| crystal | symmetry | theory | result |
|---|---|---|---|
| KZnP | P6$_3$/mmc | r2SCAN | unit cell volume (6 atoms) 144.8 Å³ |
| ReSi$_2$ | I4/mmm | r2SCAN | volume of the unit cell (Z = 2) 78.30 Å³ |
| Sb$_2$(TeO$_3$)$_3$ | P2$_1$/c | HSE06 | volume of the unit cell (56 atoms) 1123 Å³ |
| MgHfZrPd | P4mm | HSE06 | cell volume V (4 atoms) 79.92 Å³; volume per atom 19.98 Å³ |
| ScCu$_2$ | I4/mmm | r2SCAN | unit cell volume 89.41 Å³; number of formula units Z 2 |
| Ba$_6$HfO$_8$ | Fm$\bar{3}$m | PBE0 | unit cell volume (Z = 4) 1240 Å³; volume per atom 20.67 Å³ |
| InAlSe$_2$Te | Cm | PBE+D3(BJ) | unit cell volume (Z = 2) 254.7 Å³ |
| Bi$_2$TaSbO$_8$ | P2/c | SevenNet-l3i5+D3(BJ) (machine-learned potential) | volume of the unit cell (Z = 2) 378.9 Å³; volume per atom 15.79 Å³ |